Crystal & Space group & Functional & Result \\
\hline
Hf$_{5}$Ga$_{2}$B$_{8}$ & P-6m2 & r²SCAN & conventional cell volume 177.8 Å³; number of formula units Z 1 \\
Ba$_{2}$CdO$_{2}$S & P6$_{3}$mc & r²SCAN & conventional cell volume (Z = 2) 278.8 Å³; volume per atom 23.23 Å³ \\
KNa$_{2}$VSe$_{4}$ & I-42m & PET-OMat-S+D3(BJ) (machine-learned potential) & conventional cell volume 451.0 Å³; number of formula units Z 2; volume per atom 28.19 Å³ \\
GaAl$_{3}$N$_{4}$ & R-3m & r²SCAN & conventional cell volume (hexagonal axes) 204.4 Å³; number of formula units Z 3 \\
Ca$_{5}$La$_{6}$PdGa$_{18}$O$_{6}$S$_{36}$ & P1 & HSE & conventional cell volume 1592 Å³; number of formula units Z 1 \\
Se & P3$_{1}$21 & PET-OMat-S+D3(BJ) (machine-learned potential) & conventional cell volume (3 atoms) 75.90 Å³ \\
C40 CrSi$_{2}$ & - & GGA-PBEsol & conventional cell volume (9 atoms) 104.3 Å³ \\
Cu$_{2}$Nb$_{4}$O$_{11}$ & Cc & r²SCAN & conventional cell volume 839.1 Å³; number of atoms in the cell 68 \\
In$_{2}$SSe$_{2}$ & I4$_{1}$md & r²SCAN & conventional cell volume (Z = 4) 680.0 Å³ \\
fluorite-type PtGa2 & Fm-3m & r²SCAN & conventional cell volume (12 atoms) 208.9 Å³ \\
Zn$_{7}$InCrSn$_{3}$ON$_{11}$ & Pm & r²SCAN & conventional cell volume 613.9 Å³; number of atoms in the cell 48; volume per atom 12.79 Å³ \\
Ca$_{2}$ZrO$_{2}$Se$_{2}$ & I4/mmm & r²SCAN & conventional cell volume 268.4 Å³; number of formula units Z 2 \\